Computed values

## (10-17)-oriented Hf3Al4C6 surface in R-3m, Al termination above C and C
r2SCAN meta-GGA results
work function: 4.04 eV

## (111)-oriented Tb2Co2In surface in Cmmm
r2SCAN meta-GGA results
work function: 3.78 eV

## (110)-oriented V6PtGa surface in Pm-3, 2 V termination above 2 V and PtGa
r2SCAN meta-GGA results
work function: 4.12 eV

## (100)-oriented WBe12 surface in I4/mmm, WBe4 termination above Be
r2SCAN meta-GGA results
work function: 5.13 eV

## (102)-oriented MnFeGa2 surface in P4/mmm
r2SCAN meta-GGA results
work function: 4.56 eV

## (001)-oriented La2Rh3IrGe4 surface in P-4m2, Ge termination above 2 Rh
r2SCAN meta-GGA results
work function: 4.68 eV

## VCoNiRh in Pmmm, (010) surface, ending in VCo over NiRh
r2SCAN meta-GGA results
work function: 4.57 eV

## (10-10)-oriented Zr5Sn3S surface in P63/mcm, Sn termination above Zr
r2SCAN meta-GGA results
work function: 4.37 eV

## Cu2ScTe3 in C2/m, (100) surface
r2SCAN+rVV10 results
work function: 5.39 eV

## (103)-oriented BaPdPtIn2 surface in P4/nmm
r2SCAN meta-GGA results
work function: 3.48 eV

## (011)-oriented Zn2NiO4 surface in Imma, 2 O (out of 3 O) termination above Zn
r2SCAN meta-GGA results
work function: 6.45 eV

## (111)-oriented terbium dialuminide surface in Fd-3m, 3 Al termination above Tb
r2SCAN meta-GGA results
work function: 4.45 eV

## TbMn4Si2 in P42/mnm, (211) surface
r2SCAN meta-GGA results
work function: 4.04 eV

## (0001)-oriented Cu2Sn3 surface in R-3c, 10.5 Å film
r2SCAN meta-GGA results
work function: 4.28 eV

## (001)-oriented PbPt2O4 surface in P-1, Pt termination above Pb
r2SCAN meta-GGA results
work function: 4.13 eV

## (10-1)-oriented Ni7Si8 surface in P2/m, half a plane of Ni termination above Ni2Si2
r2SCAN meta-GGA results
work function: 4.43 eV

## (110)-oriented NdHf3S6 surface in I41/amd
r2SCAN+rVV10 results
work function: 3.55 eV

## (110)-oriented Rh2MnAl surface in Fm-3m, Rh2MnAl termination above Rh2MnAl
r2SCAN meta-GGA results
work function: 4.62 eV

## Sr5MgIn4, (110)-oriented slab, about 9 Å thick, with Hg for the outermost In
MS1 results
work function: 2.76 eV

## Sc3As2Te in P63/mmc, (10-11) surface, ending in Sc over As, Te (out of AsTe), 2 Sc (out of 3 Sc), Sc, As (out of AsTe) and As
r2SCAN meta-GGA results
work function: 2.79 eV

## YbCd in Pm-3m, (111) surface, ending in half a plane of Cd over Yb
r2SCAN meta-GGA results
work function: 3.00 eV

## (110)-oriented V2Ru2Ga surface in Cmcm, 8.9 Å film
HSE06 hybrid DFT results
work function: 3.72 eV

## (110)-oriented Ti2Ga3 surface in P4/m, Ti termination above 2 Ga
r2SCAN meta-GGA results
work function: 3.85 eV

## (210)-oriented antiperovskite Ca3SnO surface, Ca2O termination above CaSn
r2SCAN meta-GGA results
work function: 2.58 eV